1. orthorhombic PdRb₂S₂ in Immm: r²SCAN+rVV10 ΔE_f -1.07 eV per atom
2. rucklidgeite (Bi₂PbTe₄): r²SCAN+rVV10 ΔE_f -0.33 eV per atom; vs experimental value: formation enthalpy = -168.5 kJ/mol (298 K)
3. monoclinic KHSO₄ in P2₁/c: GGA-PBEsol ΔE_f -1.67 eV per atom; vs experimental value: KHSO4 (Pbca): formation enthalpy = -1158 kJ/mol (298.15 K)
4. TiTaSe4 in P2/m: r²SCAN+D4 ΔE_f -1.12 eV per atom
5. CuHBr2F in Pnma: GGA-PBEsol ΔE_f -0.72 eV per atom
6. cubic Mg₃GeN in Pm3̄m: GGA-PBEsol ΔE_f -0.48 eV per atom
7. R-Nb₂O₅: HSE ΔE_f -2.75 eV per atom; vs experimental value: Nb2O5 (phase not stated): formation enthalpy = -1940 kJ/mol (298 K)
8. monoclinic InCsBr₃ in P2₁/c: r²SCAN+rVV10 ΔE_f -1.41 eV per atom